Simulation summary

Cd3Zn2TeSe4 [Imm2] by r2SCAN+rVV10 => electron effective mass for density of states calculations 0.10 m0, conduction band effective density of states N_c at 300 K 8.3e+17 cm⁻³, energy distance from the lowest conduction band to the next 1.77 eV, hole effective mass 0.49 m0, hole density-of-states effective mass 1.4 m0, valence-band effective DOS at 300 K 4.2e+19 cm⁻³